r2SCAN with HSE06 band edges run on sulvanite Cu3VS4 [P-43m, no. 215], Mo_V, in the growth that favours it most (remark: further charges may be stable) finished: defect formation energy with EF halfway between the VBM and CBM = 0.37 eV
r2SCAN with HSE06 band edges run on Cu2ZnSiSe4 [Pmn21], N on Se's site, site 2a at 0 0.68 0.35, in the growth that favours it most (remark: further charges may be stable) finished: defect formation energy with EF halfway between the VBM and CBM = 2.27 eV
r2SCAN with HSE06 band edges run on Ca3B2N4 [Pnnm, no. 58], Si_B, site 8h at 0.24 0.0 0.26, in the growth that favours it most (remark: further charges may be stable) finished: defect formation energy with EF halfway between the VBM and CBM = 1.95 eV
r2SCAN+rVV10 with HSE06 band edges run on CaAl2Si2-type BaCd2As2 [P-3m1, no. 164], Li_Cd, in the growth that favours it most finished: defect formation energy with EF halfway between the VBM and CBM = -0.13 eV
r2SCAN+rVV10 with HSE06 band edges run on Zn3Te2Se [Cc, no. 9], Se_Zn, site 4a at 0.03 0.42 0.02, in the growth that favours it most (remark: further charges may be stable) finished: defect formation energy with EF halfway between the VBM and CBM = 2.40 eV
r2SCAN with HSE06 band edges run on 27R-silicon carbide, v_Si, site 3a at 0 0 0.44, in the growth that favours it most finished: defect formation energy with EF halfway between the VBM and CBM = 5.84 eV
r2SCAN+rVV10 with HSE06 band edges run on AgInTeS [Cc, no. 9], F_S, in the growth that favours it most finished: defect formation energy with EF halfway between the VBM and CBM = 1.16 eV
r2SCAN with HSE06 band edges run on GeTa2O6 [Cc, no. 9], F_O, site 4a at 0.42 0.42 0.08, in the growth that favours it most (remark: further charges may be stable) finished: defect formation energy with EF halfway between the VBM and CBM = 0.42 eV